Within r²SCAN, tetragonal TaPd₆Cu in P4/mmm is found to have a states at the Fermi level per eV per atom of its element (Ta 5d) of 0.65, a states at the Fermi level per eV per atom of its element (Pd 4d) of 0.54 and a states at the Fermi level per eV per atom of its element (Cu 3d) of 0.44.